First-principles data

[MACE-MPA-0 (machine-learned potential)] LuOsSi3 (space group I4mm): volume of the unit cell (Z = 2) = 169.8 Å³